DFT results

tetragonal RhTiTaO6 [P42nm] | r2SCAN+U | density: 7.20 g/cm³ | energy above competing phases: 15 meV/atom
tetragonal CaSc4Rh5 [P4/mmm] | DFT-r2SCAN | density: 7.12 g/cm³ | energy above competing phases: -2 meV/atom | cohesive energy: 5.48 eV/atom | states at Fermi level: 0.28 per eV per atom
rhombohedral Y2SnI2 [R-3m] | r2SCAN+rVV10 | density: 5.22 g/cm³ | energy above competing phases: -27 meV/atom | cohesive energy: 4.33 eV/atom
B2 LaMg [Pm-3m] | DFT-r2SCAN | density: 4.30 g/cm³ | energy above competing phases: -8 meV/atom | cohesive energy: 2.95 eV/atom
amorphous Ge0.78Ti0.22O2 | r2SCAN+rVV10 (remark: a learned potential made the glass) | density: 3.634 g/cm³ | Young's modulus: 50.3 GPa | mean coordination of the cations: 4.26 | mean bond length: 1.774 Å | formation energy: -2.05 eV/atom
tetragonal Sr2Mg4InGe3 [P-4m2] | DFT-r2SCAN | density: 4.13 g/cm³
amorphous In43Sn32Al25 oxide | r2SCAN+rVV10 (remark: a learned potential made the glass) | density: 6.04 g/cm³
rutile SnO2 | DFT-PBEsol | density: 6.829 g/cm³ | mean distance to the nearest neighbour: 2.067 Å | lattice constant a: 4.773 Å | lattice constant c: 3.216 Å | mean distance from the Sn site to its 6 nearest neighbours: 2.071 Å [measured: density 6.9 g/cm³ (tetragonal), a = 4.73, c = 3.18 Å (cassiterite)]
monoclinic La5Si2 [C2/c] | DFT-r2SCAN | density: 5.54 g/cm³
tetragonal CrMoNi8 [P4/m] | DFT-r2SCAN | density: 9.396 g/cm³ | mean distance to the nearest neighbour: 2.462 Å | lattice constant a: 5.596 Å | lattice constant c: 3.485 Å | mean distance from Mo to its 12 nearest neighbours: 2.513 Å | mean distance from Cr to its 12 nearest neighbours: 2.464 Å
hexagonal Mn3Pt [P63/mmc] | DFT-r2SCAN | density: 10.27 g/cm³ | energy above competing phases: 24 meV/atom | cohesive energy: 4.30 eV/atom | states at Fermi level: 0.48 per eV per atom
triclinic Mg8Ni3Mn2O13 [P1] | r2SCAN+U | density: 4.62 g/cm³ | energy above competing phases: 22 meV/atom